formula	symmetry	functional	result
Ga2 La1 Pd1 Rh1	I-4m2	r2SCAN	distance to the convex hull 41 meV atom⁻¹; atomisation energy per atom 4.69 eV atom⁻¹; total density of states (TDOS) at EF 0.60 per eV per atom; Sommerfeld constant without mass enhancement 7.05 mJ/(mol K²); theoretical density 8.48 g/cm³
Al2 Hf3 Zn1	P4/mmm	r2SCAN	distance to the convex hull 94 meV atom⁻¹; atomisation energy per atom 4.94 eV atom⁻¹; total density of states (TDOS) at EF 0.82 per eV per atom; Sommerfeld constant without mass enhancement 11.58 mJ/(mol K²); theoretical density 9.91 g/cm³; spin-orbit-corrected formation energy per atom -0.318 eV atom⁻¹
B2 Fe5 Hf2 Nb1	P4/mbm	r2SCAN	distance to the convex hull 194 meV atom⁻¹; atomisation energy per atom 5.74 eV atom⁻¹; total density of states (TDOS) at EF 0.19 per eV per atom; Sommerfeld constant without mass enhancement 4.5 mJ/(mol K²); theoretical density 10.58 g/cm³; spin-orbit-corrected formation energy per atom -0.258 eV atom⁻¹
Cu1 Sn2 Y2	C2/m	r2SCAN	distance to the convex hull 58 meV atom⁻¹; atomisation energy per atom 4.42 eV atom⁻¹; total density of states (TDOS) at EF 0.42 per eV per atom; Sommerfeld constant without mass enhancement 4.95 mJ/(mol K²); theoretical density 6.68 g/cm³; spin-orbit-corrected formation energy per atom -0.693 eV atom⁻¹
Co2 Sb2 Sc1 Ti1	Pmn2_1	r2SCAN	distance to the convex hull 83 meV atom⁻¹; atomisation energy per atom 4.50 eV atom⁻¹; total density of states (TDOS) at EF 0.99 per eV per atom; Sommerfeld constant without mass enhancement 14.04 mJ/(mol K²); theoretical density 7.11 g/cm³; spin-orbit-corrected formation energy per atom -0.618 eV atom⁻¹
Ba6AgIn2N	P21/c	r2SCAN	distance to the convex hull 55 meV atom⁻¹; atomisation energy per atom 2.90 eV atom⁻¹; total density of states (TDOS) at EF 0.42 per eV per atom; Sommerfeld constant without mass enhancement 9.9 mJ/(mol K²); theoretical density 4.80 g/cm³
Gd3Ga2	I4/mcm	r2SCAN	distance to the convex hull 14 meV atom⁻¹; atomisation energy per atom 4.12 eV atom⁻¹; total density of states (TDOS) at EF 0.47 per eV per atom; Sommerfeld constant without mass enhancement 5.50 mJ/(mol K²); theoretical density 7.84 g/cm³
Dy1 Fe6 Ge6	Cmcm	r2SCAN	distance to the convex hull 0.0 meV atom⁻¹; total density of states (TDOS) at EF 0.35 per eV per atom; Sommerfeld constant without mass enhancement 10.8 mJ/(mol K²); theoretical density 8.38 g/cm³; net moment of the non-4f electrons 0.00 μB per formula unit
Hf2 Pt9 Ti1	P4/mmm	r2SCAN	distance to the convex hull 8 meV atom⁻¹; atomisation energy per atom 6.78 eV atom⁻¹; total density of states (TDOS) at EF 0.12 per eV per atom; Sommerfeld constant without mass enhancement 3.5 mJ/(mol K²); theoretical density 18.98 g/cm³; spin-orbit-corrected formation energy per atom -1.041 eV atom⁻¹
Ba3Zn4In2	C2/m	r2SCAN	distance to the convex hull 72 meV atom⁻¹; atomisation energy per atom 2.19 eV atom⁻¹; total density of states (TDOS) at EF 0.74 per eV per atom; Sommerfeld constant without mass enhancement 15.57 mJ/(mol K²); theoretical density 5.59 g/cm³
Mn1 Sn3	Cmce	r2SCAN	distance to the convex hull 73 meV atom⁻¹; atomisation energy per atom 3.20 eV atom⁻¹; total density of states (TDOS) at EF 0.48 per eV per atom; Sommerfeld constant without mass enhancement 4.56 mJ/(mol K²); theoretical density 7.08 g/cm³; spin-orbit-corrected formation energy per atom 0.050 eV atom⁻¹
Co1 In5 Sm1	P4/mmm	r2SCAN	distance to the convex hull 1 meV atom⁻¹; total density of states (TDOS) at EF 0.31 per eV per atom; Sommerfeld constant without mass enhancement 5.18 mJ/(mol K²); theoretical density 8.32 g/cm³
La4FeIn	Immm	r2SCAN	distance to the convex hull 78 meV atom⁻¹; atomisation energy per atom 3.98 eV atom⁻¹; total density of states (TDOS) at EF 0.79 per eV per atom; Sommerfeld constant without mass enhancement 11.16 mJ/(mol K²); theoretical density 6.61 g/cm³
Ga3 Hf4 N3 Sc2	C2/c	r2SCAN	distance to the convex hull 98 meV atom⁻¹; atomisation energy per atom 5.99 eV atom⁻¹; total density of states (TDOS) at EF 0.25 per eV per atom; Sommerfeld constant without mass enhancement 7.0 mJ/(mol K²); theoretical density 9.40 g/cm³; spin-orbit-corrected formation energy per atom -1.286 eV atom⁻¹
Ca2CuGa3Ge4	P-4m2	r2SCAN	distance to the convex hull 132 meV atom⁻¹; atomisation energy per atom 3.49 eV atom⁻¹; total density of states (TDOS) at EF 0.22 per eV per atom; Sommerfeld constant without mass enhancement 5.2 mJ/(mol K²); theoretical density 5.37 g/cm³
Cu3AuZn6	P21/m	r2SCAN	distance to the convex hull 36 meV atom⁻¹; atomisation energy per atom 2.50 eV atom⁻¹; total density of states (TDOS) at EF 0.24 per eV per atom; Sommerfeld constant without mass enhancement 5.7 mJ/(mol K²); theoretical density 9.63 g/cm³; spin-orbit-corrected formation energy per atom -0.114 eV atom⁻¹
Ga3 Zn2 Zr1	Cmmm	r2SCAN	distance to the convex hull 64 meV atom⁻¹; atomisation energy per atom 3.15 eV atom⁻¹; total density of states (TDOS) at EF 0.23 per eV per atom; Sommerfeld constant without mass enhancement 3.30 mJ/(mol K²); theoretical density 7.36 g/cm³
Sr4AgZn3	Pmm2	r2SCAN	distance to the convex hull 5 meV atom⁻¹; atomisation energy per atom 2.03 eV atom⁻¹; total density of states (TDOS) at EF 0.78 per eV per atom; Sommerfeld constant without mass enhancement 14.64 mJ/(mol K²); theoretical density 4.31 g/cm³
C1 Ga1 Mn1 Sc2	P4/mmm	r2SCAN	distance to the convex hull 0.0 meV atom⁻¹; atomisation energy per atom 4.97 eV atom⁻¹; total density of states (TDOS) at EF 0.29 per eV per atom; Sommerfeld constant without mass enhancement 3.45 mJ/(mol K²); theoretical density 4.74 g/cm³
Cr4 Cu3 O12	Im-3	r2SCAN+U	distance to the convex hull 94 meV atom⁻¹; total density of states (TDOS) at EF 0.22 per eV per atom; Sommerfeld constant without mass enhancement 9.7 mJ/(mol K²); theoretical density 5.37 g/cm³
Ga1 In2 La9	P4/mmm	r2SCAN	distance to the convex hull 30 meV atom⁻¹; atomisation energy per atom 3.94 eV atom⁻¹; total density of states (TDOS) at EF 1.27 per eV per atom; Sommerfeld constant without mass enhancement 35.8 mJ/(mol K²); theoretical density 6.73 g/cm³
O8 P2 Sn1 Yb1	C2/c	r2SCAN	distance to the convex hull 86 meV atom⁻¹; atomisation energy per atom 5.42 eV atom⁻¹; total density of states (TDOS) at EF 0.38 per eV per atom; Sommerfeld constant without mass enhancement 10.8 mJ/(mol K²); theoretical density 5.28 g/cm³; spin-orbit-corrected formation energy per atom -2.516 eV atom⁻¹
ordered Ba0.2Ca0.8Mg	P4/mmm	r2SCAN	distance to the convex hull 30 meV atom⁻¹; atomisation energy per atom 1.96 eV atom⁻¹; total density of states (TDOS) at EF 0.77 per eV per atom; Sommerfeld constant without mass enhancement 3.62 mJ/(mol K²); theoretical density 2.09 g/cm³
ordered In0.5Ga0.5Bi	C2/m	r2SCAN+rVV10	distance to the convex hull 78 meV atom⁻¹; atomisation energy per atom 2.63 eV atom⁻¹; total density of states (TDOS) at EF 0.32 per eV per atom; Sommerfeld constant without mass enhancement 1.50 mJ/(mol K²); theoretical density 8.99 g/cm³; spin-orbit-corrected formation energy per atom 0.062 eV atom⁻¹